Simulation summary

1. alpha-quartz SiO2 (space group P3221), S on O's site next to a vacancy of Si: hybrid DFT (HSE06) (remark: the host may rearrange around v_Si(-2)) pairing energy (energy cost of separating the pair) for S_O⁰ + v_Si⁻² ⇌ (S_O–v_Si)⁻² 4.42 eV
2. ferroelectric orthorhombic HfO₂, Mg_Hf–La_Hf: PBE0 (remark: the host may rearrange around La_Hf–Mg_Hf(+1); the host may rearrange around Mg_Hf(+1)) pairing energy (energy cost of separating the pair) for La_Hf⁰ + Mg_Hf⁺¹ ⇌ (La_Hf–Mg_Hf)⁺¹ 1.07 eV
3. ordered Hf₀.₅Zr₀.₅O₂ (space group Pc), Si_Hf–Mg_Hf, an ordered alloy: DFT (r2SCAN) pairing energy (energy cost of separating the pair) for Mg_Hf⁻² + Si_Hf⁰ ⇌ (Mg_Hf–Si_Hf)⁻² 0.54 eV
4. baddeleyite (ZrO₂), N_O–Al_Zr: hybrid DFT (HSE06) (remark: the host may rearrange around Al_Zr–N_O(0)) pairing energy (energy cost of separating the pair) for Al_Zr⁻¹ + N_O⁺¹ ⇌ (Al_Zr–N_O)⁰ 1.24 eV
5. Si, Crᵢ–Sn_Si: hybrid DFT (HSE06) pairing energy (energy cost of separating the pair) for p-type limit, E_F = E_v 0.05 eV, pairing energy (energy cost of separating the pair) for E_F = E_v + E_g/2 0.05 eV, pairing energy (energy cost of separating the pair) for n-type limit, E_F = E_c 0.05 eV, pairing energy (energy cost of separating the pair) for neutral defects 0.05 eV